DFT results

| Crystal | Symmetry | System | Theory | Remark | Result |
|---|---|---|---|---|---|
| Ba2MgBiAs | Cmc2_1, No. 36 | - | r2SCAN+rVV10 and r2SCAN | signs depend on the cell's orientation | piezoelectric stress constant (e15) 0.01 C m⁻²; piezoelectric stress constant (e24) -0.41 C m⁻²; piezoelectric stress constant (e31) 0.16 C m⁻²; piezoelectric stress constant (e32) -0.41 C m⁻²; piezoelectric stress constant (e33) 0.14 C m⁻² |
| ordered ZrGe0.5Si0.5 | P2_1/m, No. 11 | - | r2SCAN | - | principal EFG component Vzz at the Ge site -6.69 ×10²¹ V/m²; Ge quadrupolar asymmetry parameter ηQ 0.62; absolute value of eQV_zz/h at the germanium nucleus 31.7 MHz; highest-frequency Ge NQR line 5.12 MHz; principal EFG component Vzz at the Si site -2.07 ×10²¹ V/m²; Si quadrupolar asymmetry parameter ηQ 0.08 |
| RbK2MnBr6 | P2_1/c, No. 14 | - | r2SCAN+U+rVV10 | - | Br 4p PDOS per atom integrated over occupied states 5.6; centroid of the occupied Br 4p PDOS (E_VBM = 0) -1.45 eV |
| BaAg2CuF8 | I-4 | - | LDA | - | density of electronic states g(E) within roughly 0.4 eV on either side of the Fermi level 0.278 states/eV per atom; spin polarisation near the Fermi level 22.53 %; maximum local spin moment 0.559 μB |
| Pd3Pt7Cu2 | P2/m | - | r2SCAN | - | Pd 4d PDOS at EF (states/eV/Pd atom) 1.31; Pt 5d PDOS at EF (states/eV/Pt atom) 1.36; Cu 3d PDOS at EF (states/eV/Cu atom) 0.38 |
| SmRuAsO | P4/nmm, No. 129 | - | r2SCAN | - | square root of the c-axis mean-square displacement (MSD) of O at 298 K 0.089 Å; 298 K rms displacement ⟨u_⊥c²⟩^(1/2) of oxygen atoms 0.072 Å |
| La6P2NTe3 | C2/m, No. 12 | - | r2SCAN+rVV10 | - | principal EFG component Vzz at the P site 0.49 ×10²¹ V/m²; P quadrupolar asymmetry parameter ηQ 0.05; principal EFG component Vzz at the N site 0.57 ×10²¹ V/m²; N quadrupolar asymmetry parameter ηQ 0.28; absolute value of eQV_zz/h at the nitrogen nucleus 0.283 MHz; highest-frequency N NQR line 0.232 MHz |
| ordered MgS0.25Se0.5Te0.25 | P-4m2, No. 115 | uniaxial strain ε = -0.8% along [110] | PBEsol | - | lowest zone-centre optic mode frequency (negative when imaginary) 46.57 cm-1; average ε∞ 4.919; long-wavelength index of refraction (isotropic average) 2.218 |